* triclinic Cs4FeO3 [No. 2], T = 300 K: r²SCAN+U+rVV10 third-order force as a percentage of the second-order force for classical thermal displacements 28, percent 4-phonon contribution to τ⁻¹ of heat-carrying phonons 20, percent of lattice heat conduction due to interband phonon tunneling 35
* tetragonal BaSn2 [No. 141]: r²SCAN average imaginary part of the interband relative permittivity (800–2500 nm) 29
* triclinic Ba8Sn3GeP8 [No. 1]: r²SCAN Sn–neighbour distance averaged over the 3 closest atoms 2.583 Å
* Nb3MoRu2 [Cmmm], +0.75% biaxial strain in the (001) plane: r²SCAN electronic density of states near the Fermi level (within about 0.2 eV) 0.682 states/eV per atom, energy relative to the unstrained structure 2.282 meV per atom, avg. in-plane stress (+ = tension) 3.024 GPa
* a-Ge44S56: r²SCAN+rVV10 (remark: a learned potential made the glass; this method failed its lab check; its conductivities tend to be low) kAF (T = 100 K) 0.197 W m⁻¹ K⁻¹, kAF (T = 150 K) 0.221 W m⁻¹ K⁻¹, kAF (T = 200 K) 0.233 W m⁻¹ K⁻¹, kAF (T = 250 K) 0.240 W m⁻¹ K⁻¹, kAF (T = 400 K) 0.249 W m⁻¹ K⁻¹, kAF (T = 500 K) 0.251 W m⁻¹ K⁻¹
* monoclinic Rb2Pd2US4 [No. 12]: r²SCAN volume per atom 24.2 Å³ per atom
* orthorhombic La2MnFeSi4 [No. 38]: r²SCAN (remark: metallic, and in good metals electrons carry most of the heat) bulk/shear modulus ratio 1.41, longitudinal elastic wave velocity (vl) 5.64 km s⁻¹, sound velocity vT (shear mode) 3.41 km s⁻¹, Debye velocity 3.76 km s⁻¹, TD 420 K, minimum phonon thermal conductivity 0.97 W m⁻¹ K⁻¹
* triclinic SrCa3Rh [No. 2]: r²SCAN Rh 4d electron count per atom (filled states) 9.1, centre of gravity of the occupied Rh 4d states with respect to the Fermi energy -1.85 eV
* GdCu3(OH)6Cl3 [P-3m1]: r²SCAN+U dNN(O–H) 0.97 Å, dNN(Cu–O) 1.98 Å, dNN(H–Cl) 2.36 Å, dNN(Gd–O) 2.40 Å
* tetragonal RhPdPtSb [No. 129]: r²SCAN interband imaginary permittivity ε″ at 0.5 eV 50, interband imaginary permittivity ε″ at 0.75 eV 39, interband imaginary permittivity ε″ at 1 eV 31, interband imaginary permittivity ε″ at 1.25 eV 28, interband imaginary permittivity ε″ at 1.5 eV 27, interband imaginary permittivity ε″ at 2 eV 19
* monoclinic BiCrCl6 [No. 5]: r²SCAN+U+rVV10 me* (10° from c*) 6.5 m_0, electron effective mass along [010] 6.8 m_0, electron effective mass along a direction 10° from [100] 43 m_0
* orthorhombic Ba2SeS [No. 59]: r²SCAN+rVV10 mean Ba on-site force constant 71 N/m, mean Se on-site force constant 63 N/m, mean S on-site force constant 57 N/m